| compound | symmetry | case | functional | remark | average electron effective mass [m0] | observed |
|---|---|---|---|---|---|---|
| PbCdS2 | I-42d, #122 | keeping the PbZnS2 lattice | PBEsol | - | 0.37 | - |
| Cs2KLuCl6 | Fm-3m, #225 | - | r2SCAN+rVV10 | - | 0.67 | - |
| SrY2Si3O10 | P2_1/m, #11 | - | r2SCAN | - | 0.49 | - |
| Cs2LiFeH6 | P-3m1 | - | r2SCAN | - | 5.40 | - |
| K3Pr2HoO6 | C2/m, #12 | - | r2SCAN | - | 0.73 | - |
| KRbCaZn2Se4 | Cm, #8 | - | optB88-vdW | - | 0.21 | - |
| Cs3As2Cl9 | P-3m1 | - | r2SCAN+rVV10 | - | 0.61 | - |
| CaTl2Se2O8 | R-3m | on the lattice of SrTl2Se2O8 | LAK | doubtful | 1.17 | - |
| CaCuAsO4 | Imma | - | r2SCAN | - | 0.75 | - |
| Ca6MnO8 | Fm-3m, #225 | - | r2SCAN+U | - | 1.50 | - |
| Li2Mg2TlGaO6 | C2 | - | optB86b-vdW | - | 0.31 | - |
| rhombohedral BaTiO3 | - | - | r2SCAN | - | 1.70 | BaTiO3 (P4mm): electron mass 6.5 m_e |